DFT results

- tetragonal ordered Ba0.5Sr0.5TiO3 (P4/mmm): DFT-PBE cell volume V 126.7 Å³, number of atoms in the cell 10, volume per atom 12.67 Å³
- orthorhombic CsKC2 (Pnma): DFT-PBEsol cell volume 421.0 Å³, number of formula units Z 4, volume per atom 26.31 Å³